DFT results

When Rb2PuTa3O12 (R-3m, rhombohedral) is calculated with r2SCAN, the average electron effective mass is 2.00 m0.